Computed values

- rhombohedral GaAlO3 (space group R3, No. 146): PBE cell volume (hexagonal axes, 30 atoms) 297.9 Å³
- rhombohedral Ra4BiP3H4 (space group R3m, No. 160): r2SCAN unit-cell volume (hexagonal axes) 1054 Å³, number of atoms in the cell 36
- monoclinic K3Ta2AsS11 (space group Cc, No. 9): PBEsol unit cell volume (68 atoms) 1650 Å³
- AuGaSiO5 (space group Pmma): r2SCAN unit cell volume 200.5 Å³, number of atoms in the cell 16
- Ca2Ir2Pb (space group Immm): r2SCAN volume of the unit cell 229.2 Å³, number of atoms in the cell 10
- LiAlVO3 (space group C2): r2SCAN unit cell volume (24 atoms) 204.7 Å³, volume per atom 8.530 Å³
- rhombohedral SrCdO2 (space group R-3m, No. 166): r2SCAN volume of the unit cell (hexagonal axes) 178.2 Å³, number of formula units Z 3, volume per atom 14.85 Å³
- tetragonal NaTl2MnCl6 (space group I4/m, No. 87): r²SCAN+U+rVV10 unit cell volume (Z = 2) 502.8 Å³, volume per atom 25.14 Å³
- RbCuSb2Se2S2 (space group Cmcm): r²SCAN+rVV10 cell volume V (32 atoms) 801.6 Å³
- tetragonal InSn3 (space group I4/mmm, No. 139): HSE06 unit cell volume 216.9 Å³, number of atoms in the cell 8
- rock-salt LaP (space group Fm-3m): r2SCAN volume of the unit cell 224.2 Å³, number of atoms in the cell 8
- GeBr3 (space group R-3): r²SCAN+D3(BJ) unit-cell volume (hexagonal axes, 24 atoms) 834.9 Å³
- tetragonal Ta5Mo4Ni (space group P4/mmm, No. 123): SevenNet-0 (machine-learned potential) unit cell volume (10 atoms) 165.0 Å³
- tetragonal In2AlN3 (space group I4/mmm, No. 139): r2SCAN unit cell volume (Z = 2) 136.3 Å³
- monoclinic NaAcGeS4 (space group P2_1, No. 4): r2SCAN cell volume (Z = 2) 393.3 Å³, volume per atom 28.09 Å³
- tetragonal La2MnVO6 (space group P4/mmm, No. 123): PBE volume of the conventional unit cell (10 atoms) 119.1 Å³, volume per atom 11.91 Å³